Computed values

| Compound | Space group | Theory | Refractive index at long wavelengths | Electronic permittivity | Refractive index at 589 nm | Birefringence at long wavelengths | Birefringence at 589 nm | Abbe number |
|---|---|---|---|---|---|---|---|---|
| monoclinic Sr$_{2}$InTaO$_{6}$ | #12 | r²SCAN shifted to the HSE06 gap | 1.97 | 3.88 | 2.00 | 0.019 | 0.020 | 39 |
| monoclinic RbTlCO$_{3}$ | #12 | r²SCAN shifted to the HSE06 gap | 1.76 | 3.09 | 1.80 | 0.134 | 0.151 | 23 |